DFT results

[r²SCAN+rVV10] Au(100)/Co₂Al₉(001): ideal work of separation = 3.11 J/m^2, minimum interfacial distance = 2.48 Å, work function difference (Au minus Co₂Al₉) = 0.99 eV
[r²SCAN+rVV10] PtSb(10-10)/MgTe₂(110) (remark: this method failed a lab check: work of separation): ideal work of separation = 0.786 J/m^2
[r²SCAN+rVV10] rhombohedral LaAlO₃(11-20)/AlSb(110): ideal work of separation = 1.17 J/m^2, minimum interfacial distance = 1.79 Å, interface dipole Δ = -1.28 eV
[r²SCAN+rVV10] Pm-3m ErMg(111) on P63/mmc InSe(0001) (remark: this method failed a lab check: work of separation): ideal work of separation = 2.63 J/m^2
[r²SCAN+rVV10] NbAu₂(10-11)/AlN(10-10) (remark: this method failed a lab check: work of separation): ideal work of separation = 2.73 J/m^2
[r²SCAN+rVV10] Li₂Se(111)/rhombohedral Al₂O₃(0001): ideal work of separation = 1.40 J/m^2, minimum interfacial distance = 1.88 Å, interface dipole Δ = -0.779 eV
[r²SCAN+rVV10] In(101)/Sr-terminated orthorhombic perovskite-structured SrSnO₃(010) interface (remark: this method failed a lab check: a work of adhesion's change between two substrates): ideal work of separation = 0.72 J/m^2, effective work of adhesion min(W_sep, 2γ_metal) = 0.72 J/m^2, wetting angle = 67 deg
[r²SCAN+rVV10] VH₂(111)/4H SiC(10-10) (remark: this method failed a lab check: work of separation): ideal work of separation = 2.65 J/m^2
[r²SCAN+rVV10] Fd-3m YPt2(111) on R3m InSe(0001) (remark: this method failed a lab check: work of separation): ideal work of separation = 1.47 J/m^2
[r²SCAN+rVV10] P63mc ZnO(11-20) on P4/nmm SnO(001): ideal work of separation = 0.76 J/m^2, minimum interfacial distance = 2.74 Å, interface dipole Δ = 1.16 eV
[r²SCAN+rVV10] SrIn₂O₄(100)/InGaO₃(0001): ideal work of separation = 2.23 J/m^2, minimum interfacial distance = 1.82 Å, interface dipole Δ = -2.92 eV
[r²SCAN+rVV10] Fd-3m Ge(100) on Pa-3 SrN2O6(100): ideal work of separation = 0.52 J/m^2, minimum interfacial distance = 2.19 Å, interface dipole Δ = 0.01 eV
[r²SCAN+rVV10] ThCl₄(001)/PdSe(001): ideal work of separation = 0.48 J/m^2, minimum interfacial distance = 2.41 Å, interface dipole Δ = 0.18 eV
[r²SCAN+rVV10] TiSi₂(010) [Cmcm]/V(110): ideal work of separation = 5.52 J/m^2, minimum interfacial distance = 2.47 Å, work function difference (TiSi₂ minus V) = 0.28 eV
[r²SCAN+rVV10] In(101)/Zr-terminated 211 MAX-structured Zr₂SnC(0001) interface: ideal work of separation = 3.03 J/m^2, effective work of adhesion min(W_sep, 2γ_metal) = 1.03 J/m^2, wetting angle = 0 deg, interfacial distance = 2.43 Å
[r²SCAN+rVV10] Mo₃Ga(111)/Ba₄Ta₂O₉(0001) (remark: this method failed a lab check: work of separation): ideal work of separation = 1.32 J/m^2